First-principles data

tetragonal NaHS [P4/nmm] was studied in DFT (PBE), where its computed smallest direct band-gap energy Eg,dir equals 2.95 eV.